DFT results

Formula  Symmetry  Case  experiment  Functional  Remark  Result
BaAl2O(BO3)2  R32  potassium replacing barium  -  r²SCAN with HSE06 band edges  further charges may be stable  number of unpaired electrons in the 0 charge state 1; number of unpaired electrons in the -1 charge state 0.00
SnV2CS2  P-3m1  -  -  r²SCAN  the magnetic order is undecided  total magnetic moment per atom 0.02 μB per atom
Nd2Mn3Sb4S12(0 0 1) slab  P-1  top layer Sb, then S and, on the other side, top layer Mn, then S  -  r²SCAN  -  mean surface energy γ 0.38 J m-2; depth of empty surface states below the conduction band minimum 0.76 eV; mean tensile surface stress τ (in-plane average) 0.0 N/m
Sr2ScVO6  Fm-3m  -  -  r²SCAN  -  average Bader charge of Sr 1.64 e; average Bader charge of Sc 2.07 e; average Bader charge of V 2.40 e; average Bader charge of O -1.29 e
full-Heusler Fe2VAl  -  temperature: 600 K  -  r²SCAN  -  cubic anharmonic force as a percentage of the harmonic force at classical thermal displacements 13; four-phonon share of heat-carrying phonon scattering in per cent 13; Wigner coherence term as a percentage of total κL 0.00
K2SO4  Pnma  -  shear modulus = 17.4 GPa, Young's modulus = 44.1 GPa, Poisson's ratio = 0.27  GGA-PBE  -  G_iso 12.6 GPa; E_iso 32.7 GPa; ν_iso 0.293; C11 47.0 GPa; C12 17.8 GPa; C13 16.4 GPa
Sr7Pb3N2  Pmna  -  -  r²SCAN  -  modulus of elasticity in shear 27 GPa; Young's modulus 65 GPa
WSi2N4 on Mo0.75W0.25Se2  -  -  -  r²SCAN+rVV10 with HSE06 band edges  this method failed a lab check: barrier for holes  valence-band offset (bottom layer minus the top layer) 0.195 eV
TiFe2In  P4/mmm  -  -  PBEsol+DMFT  -  largest long-lived d-shell local moment in the paramagnetic state 0.667 Bohr magnetons; maximum instantaneous local moment of a d shell 1.836 Bohr magnetons; m*/m_band 1.939
PdAg2F  P4/mmm  -  -  r²SCAN  -  lightness in the CIE L*a*b* color space 72; CIE 1976 a* coordinate -3; b* (CIELAB color) 7; CIE 1976 a,b chroma 7
CoSi2 on Si(001), with segregated Sb  -  -  -  r²SCAN with HSE06 band edges  this method failed its lab check  Schottky barrier Φn 0.56 eV; Schottky barrier Φp 0.56 eV
NaTl4Np3O12  Im-3m  -  -  r²SCAN  -  density of states at the Fermi level with spin-orbit coupling 0.70 per eV per atom
Ba5Sb4  Cmce  hydrogen interstitial, at the chemical potential limit most favorable to the defect  -  r²SCAN+rVV10 with HSE06 band edges  -  E_f(q = +1, EF = E_VBM) 0.79 eV; E_f(q = 0, EF = E_VBM) 1.15 eV; E_f(q = -1, EF = E_VBM) 1.75 eV
PuF3  P6_3/mmc  -  -  r²SCAN  has imaginary modes  wavenumber of the most imaginary phonon mode -80 cm-1; max. phonon frequency 478 cm-1
SiO2  Cc  -0.8% equibiaxial strain in (010)  unstrained SiO2 (amorphous): electronic permittivity = 2.25; unstrained SiO2 (tridymite, Cc): refractive index = 1.47 (at 589 nm, average over directions)  GGA-PBEsol  -  lowest q = 0 optical phonon frequency ν_opt (minus sign if imaginary) 40.83 cm-1; mean clamped-ion dielectric constant 2.241; direction-averaged n(0) 1.497
C12H32N2O9  C2  -  -  r²SCAN+rVV10  -  average Bader charge of C 0.34 e; average Bader charge of H 0.22 e; average Bader charge of O -1.00 e; average Bader charge of N -1.15 e
Ti3Ni5B2  P4/mbm  -  -  r²SCAN  -  modulus of elasticity in shear 73 GPa; Young's modulus 195 GPa
Li2GeZrSe4  P2/m  phosphorus replacing selenium (next to 2 Ge, 3 Li and 1 Zr), 25% P substitution  -  HSE  -  calculated electronic gap between occupied and empty levels 0.000 eV
La2S3(3 0 -1) slab  P2_1/m  -  -  r²SCAN  -  surface energy γ 0.58 J m-2
amorphous SiO2/largely crystalline HfO2 with a layer of Pr oxide  -  -  -  r²SCAN  a learned potential made the glass  ΔVth -0.682 V; added stack thickness Δt 2.849 angstrom; formation energy E_f per cation (crystalline oxide reference) -0.422 eV
Mn5Fe3  Cmmm  -  -  r²SCAN  -  elastic constant C11 187 GPa; elastic constant C12 73.9 GPa; elastic constant C13 111 GPa; elastic constant C22 214 GPa; elastic constant C23 93.8 GPa; elastic constant C33 133 GPa
CuIn2AsTe2(1 0 0) slab  I-4m2  8.7 Å thick film  -  r²SCAN  -  valence band maximum below the vacuum level 4.41 eV
Ta2Nb3Mo2  R-3m  -  -  PBEsol with spin–orbit coupling  -  energy below which phonons contribute half of the electrical resistivity at 77 K 17 meV
FeCoPtAu5  Pmm2  -  -  AM05  doubtful: it includes the strain energy of another functional's geometry  formation energy from the elements 0.12 eV/atom
glassy C76Si13H11 (density 2.265 g/cm³)  -  -  -  r²SCAN+rVV10  a learned potential made the glass  Young's modulus 214.073 GPa; mean coordination number ⟨r⟩ 3.343; average nearest-neighbor bond length 1.613 angstrom; formation energy E_f 0.450 eV/atom; pressure P -0.956 GPa
BeCdSi2As4  I-4  -  -  AMSET without the carriers' screening of phonons (r²SCAN's bands fitted to HSE06's, with spin-orbit coupling)  -  Fröhlich scattering fraction for holes in the impurity-free crystal at 600 K 88 %; thermoelectric power factor (PF) anisotropy ratio, best/worst axis, with hole doping optimized for the best axis (AMSET, T = 600 K) 1.1; p-type PF_max (AMSET, best axis, 600 K) 35.1 μW/(cm K²); AMSET electrical conductivity at 600 K for a hole concentration of 10¹⁹ cm⁻³ 109 S/cm; μh (p = 10¹⁹ cm⁻³, 600 K, AMSET) 68 cm² V⁻¹ s⁻¹
Ba3MgSi2  Ibam  -  -  r²SCAN  -  EFG tensor eigenvalue Vzz for Mg 0.093 ×10²¹ V/m²; asymmetry parameter η of the Mg EFG tensor 0.85; magnitude of CQ(Mg) 0.446 MHz; highest nuclear quadrupole resonance frequency of magnesium 0.121 MHz; EFG tensor eigenvalue Vzz for Si 2.38 ×10²¹ V/m²; asymmetry parameter η of the Si EFG tensor 0.71
YZn3InO6  R3m  using the ScZn3InO6 cell parameters  -  r²SCAN  -  lowest q = 0 optical phonon frequency ν_opt (minus sign if imaginary) 34.86 cm-1
Sc4C3  I-43d  -  -  r²SCAN  -  heat capacity per unit mass at room temperature 0.645 J g⁻¹ K⁻¹
alpha-SrSiO3  C2/c  fluorine replacing oxygen, 8f lattice site located at 0.22, 0.41, 0.38  -  r²SCAN with HSE06 band edges  -  emission bandwidth at room temperature for hole capture by a center of charge -1 0.90 eV
Mg4AgAu2  R-3m  -  -  r²SCAN  -  free-carrier plasma frequency 5.99 eV; RMS Fermi velocity 9.70 ×10⁵ m/s; resistivity–mean free path product (ρλ) 14.2 ×10⁻¹⁶ Ω m²; lowest Drude plasma frequency 4.82 eV; ωp,max 6.50 eV; ρλ product along the best axis 12.3 ×10⁻¹⁶ Ω m²
Pt3AuO6  Cmmm  -  -  r²SCAN  -  optical dielectric constant (real part, 633 nm) 11; imaginary part of the dielectric function at 633 nm 13